With DFT (r2SCAN), we obtain for B20 RuGe (P213) a distance to the convex hull of 7 meV per atom, a cohesive energy of 5.35 eV per atom and a ρ_calc of 10.09 g/cc. Calculations on a (11-20) slab of CaLaPd4Ge2 (P-6m2) (8.7 Å thin film) with hybrid DFT (HSE06) (remark: doubtful: it includes the strain energy of another functional's geometry) yield a surface energy of 1.1 J m-2. With AM05, we obtain for hexagonal close-packed titanium (uniaxial strain ε = +0.5% along [11-20]) a min. optical phonon freq. at Γ (imag. as negative) of 128.2 cm-1. Calculations on MnAlGeO5 (Pnnm) with r2SCAN+U shifted to the HSE06 gap yield a direct absorption onset at α = 1 μm⁻¹ of 3.92 eV, a theoretical offset of the absorption onset above the band gap of 0.18 eV, a direct absorption onset at α = 10 μm⁻¹ of 3.93 eV, a direct optical absorption coefficient α at λ = 589 nm of 0.00 per μm and a limiting efficiency of a 0.5-micrometre-thick solar cell based on the direct absorption spectrum of 0.1 %.